Simulation summary

Calculations on B-V2O5 with r2SCAN yield a mean Bader charge (V) of 2.34 e and a mean Bader charge (O) of -0.94 e.
With r2SCAN+rVV10 with HSE06 band edges, we obtain for the 2D heterostructure MoxW1−xS2 (x = 0.75)/PtS2 an electron barrier from the lower sheet into the upper of 0.185 eV.
With r2SCAN, we obtain for a (112) slab of BaSr2GaO4F (I4/mcm) (terminated by half a layer of Ba2Sr2O2 over 2 O) an outer atoms move out from slab middle (Ba) of -0.28 Å, an outer atoms move out from slab middle (Sr) of -0.19 Å and an outer atoms move out from slab middle (O) of -0.15 Å.
Calculations on double perovskite CaMnTi2O6 (P42mc) with r2SCAN+U yield a field gradient Vzz (Ti) of -1.82 ×10²¹ V/m², a field gradient's asymmetry (Ti) of 0.59, a quadrupole coupling size (Ti) of 10.9 MHz and a highest NQR line (Ti) of 2.24 MHz.
Calculations on BaIn2 (P6/mmm) with optB88-vdW yield a formation energy of -0.47 eV/atom.
With HSE06, we obtain for Ca2PtScO6 (P21/c) a theoretical least direct gap of 0.78 eV.
With HSE06, we obtain for SrIr3Ga2 (P6/mmm) (under +3.38% shear between [1-100] and [11-20]) (remark: doubtful) a density of states within about 0.2 eV of the Fermi level of 0.328 states/eV per atom.
With r2SCAN, we obtain for Nb6Ru5Pt (C2/m) a colour CIELAB (L*) of 83, a colour CIELAB (a*) of 0.00, a colour CIELAB (b*) of 1 and a colour CIELAB (C*) of 1.
With r2SCAN, we obtain for a (101) slab of Re5Ge3 (I4/mcm) a surface energy of 0.98 J/m2.
With rVV10, we obtain for a nanosheet of NaSnBr3 (Cmc21) (2 ML) a cleavage energy of 0.21 J/m2.
Calculations on Zr2TeSe2 (Immm) with r2SCAN+rVV10 yield a nearest neighbours (Zr–Se) of 2.67 Å and a nearest neighbours (Zr–Te) of 2.92 Å.
Calculations on NbP2Se6 (P1) with r2SCAN+rVV10 yield a shear modulus of 14.4 GPa, a Young's modulus of 35.0 GPa, a Poisson ratio of 0.21, a density of 4.52 g/cm³, a hydrostatic bulk modulus of 17.6 GPa and a universal anisotropy index of 1.7.
Calculations on Sc6Ge2Te3S (C2/m) with r2SCAN (remark: metallic, and in good metals electrons carry most of the heat) yield a bulk over shear modulus of 1.52, a longitudinal sound speed of 5.31 km/s, a transverse sound speed of 3.14 km/s, a mean sound speed of 3.48 km/s, a Debye temperature of 366 K and a minimum lattice thermal conductivity of 0.80 W/(m K).
With r2SCAN, we obtain for Ta2NbSe2S4 (Cm) a theoretical band gap of 0.00 eV.
Calculations on Cu3VSeS3 (R3m) with r2SCAN yield a bulk over shear modulus of 1.67, a longitudinal sound speed of 4.33 km/s, a transverse sound speed of 2.50 km/s, a mean sound speed of 2.77 km/s, a Debye temperature of 304 K and a minimum lattice thermal conductivity of 0.71 W/(m K).
Calculations on Y3Mg2Pd2CuAl (Amm2) with r2SCAN yield a unscreened plasma energy of free electrons of 3.65 eV, a least unscreened plasma energy over polarisations of 2.46 eV, a lowest plasmon of 12.46 eV, a plasmonic quality −ε1/ε2 at 633 nm of 0.33, a sunlight absorbed by an opaque piece of 37 % and a daylight through a 10 nm film of 29 %.
With r2SCAN+rVV10 shifted to the HSE06 gap, we obtain for K3NaCe3S8 (R-3m) a refractive index at long wavelengths of 2.32, an electronic permittivity of 5.38, a refractive index at 589 nm of 2.85, a birefringence at long wavelengths of 0.272, a birefringence at 589 nm of 0.668 and an onset of direct absorption at 1 per μm of 2.06 eV.
With r2SCAN+U, we obtain for Ca3MnO4 (C2/m) a shear modulus of 74 GPa and a Young's modulus of 186 GPa.
Calculations on B4N3Sb (Amm2) with PBEsol yield a formation energy of -0.16 eV/atom.
Calculations on Ba2FeO3F (P4/nmm) with r2SCAN+U yield an energy above hull of 0.0 meV/atom and a density of 5.93 g/cm³.
Calculations on a random alloy of ZnTe0.111Se0.889 (F-43m) with r2SCAN+rVV10 yield a formation energy of -0.79 eV/atom.
With r2SCAN, we obtain for Zn2SnGeN4 (Pmn21) (remark: signs depend on the cell's orientation) an electrons' part of the Pockels coefficient (r13) of -0.39 pm/V, an electrons' part of the Pockels coefficient (r23) of -0.09 pm/V, an electrons' part of the Pockels coefficient (r33) of -0.06 pm/V, an electrons' part of the Pockels coefficient (r51) of -0.39 pm/V and an electrons' part of the Pockels coefficient (r42) of -0.08 pm/V.
With r2SCAN+rVV10, we obtain for tantalum silicon oxide glass (Ta0.9Si0.1O2.45) (remark: a learned potential made the glass) a density of 6.89 g/cm³.
With r2SCAN, we obtain for a Ba–Sr defect pair (Ba_Hf–Sr_Hf) in monoclinic HfO2 (P21/c) a transition level above valence band (-2/-4) of 1.35 eV.
With r2SCAN+rVV10 shifted to the HSE06 gap, we obtain for RbKMg2As2 (P4mm) a refractive index at long wavelengths of 2.52, an electronic permittivity of 6.36, a refractive index at 589 nm of 2.89, a birefringence at long wavelengths of 0.040, a birefringence at 589 nm of 0.118 and an onset of direct absorption at 1 per μm of 2.02 eV.
With HSE06, we obtain for a Hf–vacancy defect pair (Hf_La–v_O) in hexagonal La2O3 (P-3m1) a binding energy (positive if they attract) (Fermi level at mid-gap) of 0.61 eV.
Calculations on Mn3Cr2Ge3O12 (Ia-3d) with r2SCAN+U (remark: without LO-TO splitting) yield a highest zone-center phonon of 845 cm-1.
Calculations on LaYIrGe2 (C2/m) with r2SCAN yield an elastic constant (C44) of 53.0 GPa, an elastic constant (C55) of 54.9 GPa, an elastic constant (C66) of 35.9 GPa, an elastic constant (C15) of -9.2 GPa, an elastic constant (C25) of -5.1 GPa and an elastic constant (C35) of -20.0 GPa.
With r2SCAN shifted to the HSE06 gap, we obtain for tetragonal SrZrO3 (I4/mcm) a refractive index at 589 nm (across c) of 2.02 and a refractive index at 589 nm (along c) of 2.04.
With PBEsol, we obtain for NbPdGa (P63/mmc) (remark: without LO-TO splitting) a highest zone-center phonon of 234 cm-1.
With r2SCAN with HSE06 band edges, we obtain for Ge on the B site (Ge_B) in takedaite (Ca3(BO3)2) (at the allowed chemical potentials that minimize its formation energy) (remark: further charges may be stable) a formation energy with Fermi level at valence band top (charge +1) of -0.20 eV, a formation energy with Fermi level at valence band top (charge 0) of 2.19 eV and a formation energy with Fermi level at valence band top (charge -1) of 5.40 eV.
Calculations on SO2Cl2 (Fdd2) (element: S, hole: whole) with r2SCAN, with a whole hole yield a first inflection of the S K edge with a whole hole of 2476.5 eV, a first peak of the S K edge with a whole hole of 2478.1 eV, a cross-section at the first peak of the S K edge with a whole hole of 0.498 Mb and a tallest peak of the S K edge with a whole hole of 2478.1 eV.